Calculated properties

With r²SCAN+rVV10, we obtain for Au(111) grown on Mg3Nb6O11(0001) (remark: this method failed a lab check: work of separation) a work of separation of 1.60 J/m².

With r²SCAN with HSE06 band edges, we obtain for nitrogen substituting for carbon (N_C) in Mg2C3 [No. 12] (4i site at (0.2, 0, 0.24), under the growth conditions most favorable for the defect) a formation energy with Fermi level at valence band top (charge +1) of -0.23 eV and a formation energy with Fermi level at valence band top (charge -1) of 3.64 eV.

Calculations on conduction-band electrons in C4H12N12Na2O6 [No. 12] with r²SCAN + SOC (remark: The electrons are so heavy that they may hop rather than move in bands, which the calculation assumes) yield a Seebeck coefficient at 300 K (doping 1e+18 per cm³) of -757 μV/K, a Seebeck coefficient at 300 K (doping 1e+19 per cm³) of -558 μV/K, a Seebeck coefficient at 300 K (doping 1e+20 per cm³) of -359 μV/K and a Seebeck coefficient at 300 K (doping 1e+21 per cm³) of -147 μV/K.

With r²SCAN, we obtain for Ba2Mg3Pd2 [C2/m] an interband ε2 (3 eV) of 7.2 and an interband ε2 (5 eV) of 3.1.

With HSE, we obtain for the (101) surface of Mg4NbPd5 [P4/mmm] (8.7 Å film) a work function of 3.75 eV.

With r²SCAN, we obtain for AgAuSe [No. 63] a strongest infrared line of 228 cm-1, a strongest infrared line's intensity of 35.1 km/mol, a total infrared intensity of 125 km/mol and a highest polar longitudinal frequency of 235 cm-1.

With r²SCAN + SOC, we obtain for KGeVTe3 [P21/m] an orbital moments (spins along b, V) of -0.009 μB.

With r²SCAN, we obtain for Pd3Au2Zn2 [No. 166] a nearest neighbours (Pd–Zn) of 2.51 Å and a nearest neighbours (Pd–Au) of 2.76 Å.